Calculations on gamma-H2CdO2 with SevenNet-0+D3(BJ) (machine-learned potential) yield a unit-cell volume of 200.8 Å³ and a number of formula units Z of 4.
Calculations on scheelite-type samarium orthovanadate with DFT-HSE06 yield a cell volume V (24 atoms) of 297.1 Å³ and a volume per atom of 12.38 Å³.
Calculations on Hf2Ni9Ge (P4/mmm) with DFT-r2SCAN yield a unit-cell volume of 289.7 Å³, a number of formula units Z of 2 and a volume per atom of 12.07 Å³.
Calculations on Rb4LiI5 (Immm) with DFT-PBEsol yield a unit cell volume of 876.5 Å³, a number of atoms in the cell of 20 and a volume per atom of 43.82 Å³.
Calculations on Na3Sr3VAs4 (P63mc) with DFT-r2SCAN yield a cell volume of 611.2 Å³ and a number of formula units Z of 2.
With DFT-r2SCAN, we obtain for alpha-eucryptite (LiAlSiO4) (R3) a unit cell volume (hexagonal axes) of 1412 Å³ and a number of atoms in the cell of 126.
With CHGNet 0.3.0 (machine-learned potential), we obtain for rock salt zinc(II) sulfide (Fm-3m) a cell volume of 133.8 Å³, a number of atoms in the cell of 8 and a volume per atom of 16.72 Å³.
Calculations on Hg7S5Se2 (I-4m2) with Stillinger-Weber (force field) yield a unit cell volume of 726.5 Å³, a number of formula units Z of 2 and a volume per atom of 25.95 Å³.
Calculations on Ta2NbVN4 (Pmm2) with DFT-r2SCAN yield a conventional cell volume of 82.32 Å³ and a number of atoms in the cell of 8.
Calculations on Y8Ru (P-62m) with DFT-r2SCAN yield a volume of the conventional unit cell (9 atoms) of 271.2 Å³ and a volume per atom of 30.13 Å³.
Calculations on Ru2Ir (P-3m1) with PET-OMat-S (machine-learned potential) yield a volume of the unit cell (Z = 1) of 42.12 Å³.
Calculations on CuIn2AsS2 (I-4m2) with r2SCAN+D3(BJ) yield a conventional cell volume of 278.2 Å³ and a number of formula units Z of 2.